First-principles data

According to r2SCAN+rVV10, La₂RhSe (R3̄m) has a lanthanum 5d density of states at the Fermi energy per eV per lanthanum atom of 0.82, a lanthanum 4f density of states at the Fermi energy per eV per lanthanum atom of 0.082, a rhodium 4d density of states at the Fermi energy per eV per rhodium atom of 0.084 and a selenium 4p density of states at the Fermi energy per eV per selenium atom of 0.15.
At the r²SCAN level, Sc11Co4In9 (Cmmm) shows a mean atomic volume of 20 Å3/atom.
According to r²SCAN, amorphous W₅₇Cu₄₃ (remark: a learned potential made the glass; the alloy has partly unmixed; some cells are partly ordered) has a density of 15.2 g/cc.
At the PBEsol level, ScIn2AlN4 (Cmmm) (remark: doubtful) shows a static dielectric constant ε0 of 81.
According to HSE06, ZrTi₂Ni₃PdAs₄ (Pm) has a calculated energy gap of 0.0 eV.
At the r2SCAN+U+rVV10 level, CaInVCl6 (P312) shows a magnetic moment at the V site of 1.76 μ_B.
According to r2SCAN+rVV10, KSe₃ (C2) has a C11 of 26.8 GPa, a C12 of 3.3 GPa, a C13 of 12.5 GPa, a C22 of 34.0 GPa, a C23 of 10.2 GPa and a C33 of 28.1 GPa.
At the r²SCAN level, Zn₂Cd₃Se₃Te₂ (R3m) shows a mean atomic volume of 29 Å3/atom.
According to r²SCAN, Cs₃RbTc₂O₈ (C2/m) has a hole effective mass along b of 6.2 m_0, a hole effective mass along a of 8.6 m_0 and a mh* (∥ c) of 44 m_0.
At the r²SCAN level, Na₂TiSb₂Se₆ (C2/m) shows a r2SCAN Eg w/o SOC of 0.48 eV.
At the r²SCAN level, KNaRuF₆ (P3̄1c) shows a mh* (ab plane) of 44 m_0.
At the r²SCAN level, Sc₃AlO (Cmmm) shows a reflectance at 450 nm of 51 %, a reflectance at 550 nm of 51 %, a reflectance at 633 nm of 51 % and a reflectance at 650 nm of 50 %.
According to HSE06, Pb₃MgO (Pm3̄m) has an E_form of -0.2 eV per atom.
At the r²SCAN level, YMgIn₂ (P4/mmm) shows a principal EFG component Vzz at the In site of 12.0 ×10²¹ V/m², an indium electric field gradient (EFG) asymmetry parameter of 0.84, an absolute value of eQV_zz/h at the indium nucleus of 224 MHz and a highest nuclear quadrupole resonance frequency of indium of 35.1 MHz.
According to r2SCAN+U, Li₂FeSnO₄ (C2/c) has a mean atomic volume of 10 Å3/atom.
According to r2SCAN+rVV10, amorphous Ga₃₀S₇₀ (at.%) (remark: a learned potential made the glass; its conductivities tend to be high) has a 300 K min. thermal conductivity (Cahill-Pohl) of 0.47 W/(m K), a high-temperature minimum thermal conductivity (Cahill model) of 0.49 W/(m K), a longitudinal sound velocity of 3.47 km s⁻¹ and a transverse elastic wave velocity of 1.97 km s⁻¹.